Task: estimate the r2SCAN meta-GGA result for FeO2 [Ima2].
Answer: mass density 2.59 g/cm^3 and cohesive energy 4.58 eV per atom

Q: What does DFT (PBE) give for L12 TiPd₃ (remark: doubtful)?
A: The DOS near E_F (about ±0.2 eV) is 0.360 states/eV per atom.